[r2SCAN+rVV10] BaZnSe2 (P42/m): nearest neighbours (Zn–Se) = 2.49 Å, nearest neighbours (Ba–Se) = 3.22 Å
[r2SCAN] HfZrON2 (I4mm): nearest neighbours (Hf–O) = 1.94 Å, nearest neighbours (Zr–O) = 1.96 Å, nearest neighbours (Hf–N) = 2.14 Å
[r2SCAN+rVV10] K3Tl3PbBr8 (R-3m): nearest neighbours (Pb–Br) = 3.05 Å, nearest neighbours (K–Br) = 3.25 Å, nearest neighbours (Tl–Br) = 3.31 Å
[r2SCAN] Ta2Te4O13 (P-1): nearest neighbours (Te–O) = 1.86 Å, nearest neighbours (Ta–O) = 1.91 Å
[r2SCAN] LiMg2AlS4 (Pmn21): nearest neighbours (Al–S) = 2.26 Å, nearest neighbours (Li–S) = 2.43 Å, nearest neighbours (Mg–S) = 2.43 Å
[r2SCAN] PdAg2Al6 (Immm): nearest neighbours (Pd–Al) = 2.54 Å, nearest neighbours (Ag–Al) = 2.62 Å
[r2SCAN] B19 TiPd: nearest neighbours (Ti–Pd) = 2.73 Å
[r2SCAN+rVV10] C2H8AgN2O4Re (P-1): nearest neighbours (N–H) = 1.02 Å, nearest neighbours (C–H) = 1.09 Å, nearest neighbours (Re–O) = 1.72 Å, nearest neighbours (Ag–N) = 2.13 Å
[r2SCAN] Sc3IrCu2 (P-3m1): nearest neighbours (Sc–Cu) = 2.77 Å, nearest neighbours (Sc–Ir) = 2.77 Å
[r2SCAN+rVV10] Ca2YbTe3 (P-3m1): nearest neighbours (Yb–Te) = 3.14 Å, nearest neighbours (Ca–Te) = 3.16 Å
[r2SCAN+rVV10] BaAg2SiTe2Se2 (C2): nearest neighbours (Si–Se) = 2.28 Å, nearest neighbours (Si–Te) = 2.51 Å, nearest neighbours (Ag–Se) = 2.61 Å, nearest neighbours (Ba–Se) = 3.46 Å
[r2SCAN+rVV10] HBO2 (P21/c): nearest neighbours (H–O) = 0.99 Å, nearest neighbours (B–O) = 1.35 Å
[r2SCAN+rVV10] Cs2AgCl2F2 (Cmce): nearest neighbours (Ag–F) = 2.11 Å, nearest neighbours (Ag–Cl) = 2.46 Å, nearest neighbours (Cs–F) = 3.10 Å
[r2SCAN] SrRhN (P42/mmc): nearest neighbours (Rh–N) = 1.88 Å, nearest neighbours (Sr–N) = 2.71 Å
[r2SCAN] Na5Pr4Si4O16F (I-4): nearest neighbours (Si–O) = 1.62 Å, nearest neighbours (Pr–O) = 2.37 Å, nearest neighbours (Na–O) = 2.48 Å, nearest neighbours (Pr–F) = 2.63 Å
[r2SCAN+rVV10] TlGdS2 (R-3m): nearest neighbours (Gd–S) = 2.77 Å, nearest neighbours (Tl–S) = 3.22 Å